DFT results

Task: estimate the HSEsol+SOC result for TiMoRu3Ni3 (space group P4mm).
Answer: calculated bandgap energy 0.0 eV

Task: estimate the HSE06 result for K3Ag5F16 (space group P422, no. 89).
Answer: calculated bandgap energy 1.8 eV

Q: What does DD-RSH-CAM give for BeHgS2 (space group P-4m2, no. 115) (uniaxial strain ∥ [001]: -1.5%)?
A: The calculated bandgap energy is 2.4 eV.

Q: What does HSE06 give for C8H6N3NaO2 (space group C2/c, no. 15)?
A: The calculated bandgap energy is 4.1 eV.

Task: estimate the AM05 result for In2Al2N3P (space group Cm, no. 8).
Answer: calculated bandgap energy 0.0 eV

Task: estimate the PBEsol result for Co4CuAl3 (space group Pmmm, no. 47) (P = 1.5 GPa).
Answer: calculated bandgap energy 0.0 eV

Task: estimate the vdW-DF-C09 result for Ba2LaNbO6 (space group C2/m, no. 12) (uniaxial strain ∥ [010]: +1.5%).
Answer: calculated bandgap energy 3.0 eV

Task: estimate the GW (G0W0@r2SCAN) result for B4 MgSe.
Answer: calculated bandgap energy 4.6 eV
When MgSe (zinc blende, F-43m) is measured, the band gap is 4.05 eV (300 K).